tetragonal Cd$_4$MgAgLa (P4/mmm) | WC | min. optical phonon freq. at Γ (imag. as negative) 18.16 1/cm
Ba3Pd2Zn2 (Immm) | r2SCAN | SC gap 0.077 meV | λ$_L$ 78 nm | coherence length 700 nm | γ (with electron-phonon mass enhancement) 18 mJ/(K² mol of formula units) | N(E$_F$) for both spins 0.73 per eV per atom | unscreened plasma frequency 3.1 eV
AgPdF4 (C2/m), at 300 K | r2SCAN | phonon thermal conductivity in the a direction inside one 100 nm grain 1.1 W/(m·K) | phonon thermal conductivity in the b direction inside one 100 nm grain 1.8 W/(m·K) | c-axis lattice thermal conductivity of a single 100 nm grain 2.9 W/(m·K)
orthorhombic GaIn (Cmcm), on the lattice of InAl | r2SCAN | near-Fermi-level density of states (DOS, window half-width ≈ 0.2 eV) 0.372 states/eV per atom | ⟨v$_F$⟩ 12.12 10⁵ m/s
tetragonal CrBaNa$_2$O$_4$ (I-42m) | r2SCAN+U | avg. Bader charge (Na) 0.86 e | avg. Bader charge (Ba) 1.56 e | avg. Bader charge (Cr) 1.94 e | avg. Bader charge (O) -1.31 e
rhombohedral ZnMgO$_2$ (R-3m), Al$_{Zn}$, in the growth that favours it most | r2SCAN with HSE06 band edges | ΔE$_f$(q = +1) with the Fermi energy at the VBM -2.65 eV | ΔE$_f$(q = 0) with the Fermi energy at the VBM 1.80 eV
monoclinic Al$_2$Ga$_5$InP$_8$ (Pm), neutral V$_{Ga}$ (site 3 of 5), 32-atom cell | PBEsol | calculated widest gap in the density of states around E$_F$ 1.122 eV | calculated E$_{gap}$ (HOMO-LUMO) 0.000 eV
AgCoPO4 (P-1), (100) surface, ending in O over O and AgP, from the bulk band edges | HSE06 | surface ionization energy 7.41 eV